Simulation summary

Compound  Space group  Case  Functional  Remark  Result
Cu1 O3 Ti1  No. 14  -  r²SCAN+U  -  crystal density 5.17 g/cm³
Cd1 Fr2 Mg1 Nd2 Po6  No. 38  -  r²SCAN+rVV10  -  crystal density 7.12 g/cm³; E$_{hull}$ (compound itself excluded from the hull) -1 meV/atom
Ge2 N2 O1  No. 12  -  DFT-r2SCAN  -  crystal density 6.13 g/cm³; E$_{hull}$ (compound itself excluded from the hull) 112 meV/atom; cohesive energy of the solid 4.58 eV per atom
amorphous Zn38Ge30W20In12 oxide  -  -  r²SCAN+rVV10  a learned potential made the glass  mass per unit volume 5.630 g/cm³; elastic modulus (E) 68.7 GPa; mean cation coordination number 4.63; bond length (mean) 1.919 angstrom; energy of formation -1.85 eV per atom
Ca3 P4 Si2  No. 14  -  DFT-r2SCAN  -  crystal density 2.53 g/cm³; E$_{hull}$ (compound itself excluded from the hull) -67 meV/atom; cohesive energy of the solid 4.28 eV per atom
C2 Nb1 Sc1  No. 166  -  DFT-r2SCAN  -  crystal density 5.71 g/cm³; E$_{hull}$ (compound itself excluded from the hull) -39 meV/atom; cohesive energy of the solid 7.17 eV per atom; DOS at the Fermi level 0.13 per eV per atom
ordered NiZr$_{0.25}$Ti$_{0.75}$  No. 139  -  DFT-r2SCAN  -  crystal density 6.900 g/cm³; average nearest-neighbor distance ⟨d$_{NN}$⟩ 2.531 angstrom; cell length a 6.190 angstrom; unit-cell parameter c 11.80 angstrom; mean nearest-neighbour (NN) distance of titanium for a coordination number of 8 2.634 angstrom; mean nearest-neighbour (NN) distance of zirconium for a coordination number of 8 2.682 angstrom
Al1 Cs1 O4 Ti1  No. 33  -  r²SCAN+rVV10  -  crystal density 3.61 g/cm³; E$_{hull}$ (compound itself excluded from the hull) 1 meV/atom; cohesive energy of the solid 6.08 eV per atom
As1 La4 Te3  No. 65  -  r²SCAN+rVV10  -  crystal density 6.43 g/cm³; E$_{hull}$ (compound itself excluded from the hull) 3 meV/atom; cohesive energy of the solid 5.31 eV per atom; DOS at the Fermi level 0.51 per eV per atom
Ag1 Cl6 Cs2 Cu1  No. 139  -  DFT-r2SCAN  -  crystal density 3.953 g/cm³; average nearest-neighbor distance ⟨d$_{NN}$⟩ 2.551 angstrom; cell length a 7.100 angstrom; unit-cell parameter c 10.83 angstrom; average nearest-neighbor distance for chlorine atoms 2.291 angstrom
amorphous Ge34Sb13Se30Te23  -  -  r²SCAN+rVV10  a learned potential made the glass  volumetric mass density 5.17 g/cm³
amorphous Ta$_{0.5}$Y$_{0.5}$  -  -  DFT-r2SCAN  a learned potential made the glass  volumetric mass density 8.82 g/cm³
As1 Bi1 S3  No. 14  -  r²SCAN+rVV10  -  crystal density 5.28 g/cm³; E$_{hull}$ (compound itself excluded from the hull) 16 meV/atom; cohesive energy of the solid 3.26 eV per atom
amorphous Ge32Sb15Te53  -  -  r²SCAN+rVV10  a learned potential made the glass  volumetric mass density 5.64 g/cm³
Hg1 In4 Te3  No. 13  -  HSEsol  -  crystal density 7.55 g/cm³; E$_{hull}$ (compound itself excluded from the hull) 69 meV/atom
amorphous SiYO$_x$N$_y$ (Si:Y = 94:6, O:N = 65:35)  -  -  r²SCAN+rVV10  a learned potential made the glass  volumetric mass density 2.81 g/cm³
Mo1 Se4  No. 4  -  r²SCAN+rVV10  -  crystal density 5.50 g/cm³; cohesive energy of the solid 3.79 eV per atom
K3Au7  Cmmm  no spin  DFT-r2SCAN  -  crystal density 9.33 g/cm³; cohesive energy of the solid 2.96 eV per atom; DOS at the Fermi level 0.208 per eV per atom
amorphous Co71Ti15B14  -  -  DFT-r2SCAN  a learned potential made the glass  volumetric mass density 7.76 g/cm³
Zr3TiC4  Cmmm  -  DFT-r2SCAN  -  crystal density 6.20 g/cm³; E$_{hull}$ (compound itself excluded from the hull) 56 meV/atom; cohesive energy of the solid 7.47 eV per atom; DOS at the Fermi level 0.13 per eV per atom
kesterite AgCuZnSnSe$_4$  -  -  r²SCAN+rVV10  -  crystal density 5.74 g/cm³; E$_{hull}$ (compound itself excluded from the hull) 21 meV/atom; cohesive energy of the solid 3.33 eV per atom
Al6 Fe7  No. 2  -  DFT-r2SCAN  -  crystal density 5.79 g/cm³; E$_{hull}$ (compound itself excluded from the hull) 89 meV/atom; cohesive energy of the solid 4.32 eV per atom; DOS at the Fermi level 0.54 per eV per atom
wolframite-type MgMoO$_4$  No. 13  -  r²SCAN+U  -  crystal density 4.69 g/cm³; E$_{hull}$ (compound itself excluded from the hull) -45 meV/atom
Cr2 Ir3 Ni1  No. 189  -  DFT-r2SCAN  -  crystal density 15.45 g/cm³; E$_{hull}$ (compound itself excluded from the hull) 58 meV/atom; cohesive energy of the solid 5.65 eV per atom; DOS at the Fermi level 0.88 per eV per atom